Simulation summary

Task: estimate the r2SCAN+U result for perovskite KNiF3 [Pm-3m].
Answer: spin magnetic moment μ_S on the nickel atom 1.74 Bohr magnetons
Experimentally, KNiF3 (Pm-3m) has an ordered moment of 1.9 μB (perovskite, for Ni, neutron diffraction).

Q: What does MS2 give for Heusler Ni2TiIn?
A: The spin magnetic moment μ_S on the nickel atom is 0.04 Bohr magnetons and the spin magnetic moment μ_S on the titanium atom is 0.04 Bohr magnetons.